First-principles data

Within DFT (r2SCAN), Mn4GeAs3 (Pmm2) is found to have an electric field gradient V_zz at Ge of 1.74 ×10²¹ V/m², an EFG asymmetry (Ge) of 0.13, a magnitude of the Ge quadrupole coupling constant of 8.26 MHz and a highest nuclear quadrupole resonance frequency of germanium of 1.38 MHz.
KPuSnF6 (P3) was studied in r2SCAN+U, where its electric field gradient V_zz at K equals 3.48 ×10²¹ V/m², its EFG asymmetry (K) equals 0.00, its magnitude of the K quadrupole coupling constant equals 5.07 MHz, its highest nuclear quadrupole resonance frequency of potassium equals 2.54 MHz, its electric field gradient V_zz at Sn equals -7.90 ×10²¹ V/m² and its EFG asymmetry (Sn) equals 0.00.
AgNiF6 (R-3) was studied in r2SCAN+U, where its electric field gradient V_zz at F equals 22.4 ×10²¹ V/m² and its EFG asymmetry (F) equals 0.36.
Within DFT (r2SCAN), La3Ni8In (R3m) is found to have an electric field gradient V_zz at In of -0.22 ×10²¹ V/m², an EFG asymmetry (In) of 0.00, a magnitude of the In quadrupole coupling constant of 4.11 MHz and a highest nuclear quadrupole resonance frequency of indium of 0.686 MHz.
Sc2FeCu (P4/mmm) was studied in DFT (r2SCAN), where its electric field gradient V_zz at Sc equals -0.04 ×10²¹ V/m², its EFG asymmetry (Sc) equals 0.00, its magnitude of the Sc quadrupole coupling constant equals 0.220 MHz, its highest nuclear quadrupole resonance frequency of scandium equals 0.047 MHz, its electric field gradient V_zz at Fe equals -3.94 ×10²¹ V/m² and its EFG asymmetry (Fe) equals 0.00.
beta-lithium ammonium sulfate (Pna21) was studied in DFT (r2SCAN), where its electric field gradient V_zz at Li equals 0.056 ×10²¹ V/m², its EFG asymmetry (Li) equals 0.36, its magnitude of the Li quadrupole coupling constant equals 0.054 MHz, its highest nuclear quadrupole resonance frequency of lithium equals 0.028 MHz, its electric field gradient V_zz at N equals -0.76 ×10²¹ V/m² and its EFG asymmetry (N) equals 0.99.
NdMo6S8 (R-3) was studied in DFT (r2SCAN), where its electric field gradient V_zz at Mo equals -3.38 ×10²¹ V/m², its EFG asymmetry (Mo) equals 0.87, its magnitude of the Mo quadrupole coupling constant equals 1.80 MHz and its highest nuclear quadrupole resonance frequency of molybdenum equals 0.485 MHz.
Within r2SCAN+rVV10, Tl2OsBr4Cl2 (C2/m) is found to have an electric field gradient V_zz at Cl of 15.0 ×10²¹ V/m², an EFG asymmetry (Cl) of 0.01, a magnitude of the Cl quadrupole coupling constant of 29.7 MHz and a highest nuclear quadrupole resonance frequency of chlorine of 14.8 MHz.
Within DFT (r2SCAN), BaAg(SO4)2 (C2/m) is found to have an electric field gradient V_zz at Ag of -14.6 ×10²¹ V/m², an EFG asymmetry (Ag) of 0.23, an electric field gradient V_zz at Ba of -13.3 ×10²¹ V/m², an EFG asymmetry (Ba) of 0.11, a magnitude of the Ba quadrupole coupling constant of 76.0 MHz and a highest nuclear quadrupole resonance frequency of barium of 38.1 MHz.
(NH4)2B12H12 (Fm-3) was studied in r2SCAN+rVV10, where its electric field gradient V_zz at N equals 0.00 ×10²¹ V/m², its electric field gradient V_zz at B equals -0.81 ×10²¹ V/m², its EFG asymmetry (B) equals 0.12, its magnitude of the B quadrupole coupling constant equals 0.793 MHz and its highest nuclear quadrupole resonance frequency of boron equals 0.397 MHz.
Within DFT (r2SCAN), YCoC2 (Cc) is found to have an electric field gradient V_zz at Y of -2.07 ×10²¹ V/m², an EFG asymmetry (Y) of 0.65, an electric field gradient V_zz at Co of -4.22 ×10²¹ V/m², an EFG asymmetry (Co) of 0.98, a magnitude of the Co quadrupole coupling constant of 42.8 MHz and a highest nuclear quadrupole resonance frequency of cobalt of 8.23 MHz.
Within DFT (r2SCAN), ScPt6Sb (P4/mmm) is found to have an electric field gradient V_zz at Sc of 0.15 ×10²¹ V/m², an EFG asymmetry (Sc) of 0.00, a magnitude of the Sc quadrupole coupling constant of 0.803 MHz, a highest nuclear quadrupole resonance frequency of scandium of 0.172 MHz, an electric field gradient V_zz at Sb of 3.20 ×10²¹ V/m² and an EFG asymmetry (Sb) of 0.00.
LaIrGa4 (Cmcm) was studied in DFT (r2SCAN), where its electric field gradient V_zz at La equals 7.84 ×10²¹ V/m², its EFG asymmetry (La) equals 0.18, its magnitude of the La quadrupole coupling constant equals 39.1 MHz and its highest nuclear quadrupole resonance frequency of lanthanum equals 8.35 MHz.
In5S5Br (Pmn21) was studied in DFT (r2SCAN), where its electric field gradient V_zz at Br equals -10.9 ×10²¹ V/m², its EFG asymmetry (Br) equals 0.13, its magnitude of the Br quadrupole coupling constant equals 81.2 MHz and its highest nuclear quadrupole resonance frequency of bromine equals 40.7 MHz.
Within r2SCAN+rVV10, RbAgYCl6 (C2) is found to have an electric field gradient V_zz at Y of -4.34 ×10²¹ V/m² and an EFG asymmetry (Y) of 0.40.
BaIr2B2 (Fddd) was studied in DFT (r2SCAN), where its electric field gradient V_zz at Ba equals -9.32 ×10²¹ V/m², its EFG asymmetry (Ba) equals 0.81, its magnitude of the Ba quadrupole coupling constant equals 53.2 MHz, its highest nuclear quadrupole resonance frequency of barium equals 29.3 MHz, its electric field gradient V_zz at B equals 1.15 ×10²¹ V/m² and its EFG asymmetry (B) equals 0.84.